Simulation summary

## LiZn2AlSe4 [I-4, No. 82]
PBEsol results
me*: 0.16 mₑ